Simulation summary

ordered AlAs₀.₈P₀.₂ [I4̄, #82] | r2SCAN+rVV10 | volume: 22.2 Å³ per atom
Ca₅LaN₄ [C2/m, #12] | LDA | volume: 19.6 Å³ per atom
Hf₂Al [I4/mcm, #140] | HSE06 | volume: 20.5 Å³ per atom
Ga₅AlN₆ [Pmm2, #25] | SevenNet-l3i5 (machine-learned potential) | volume: 11.6 Å³ per atom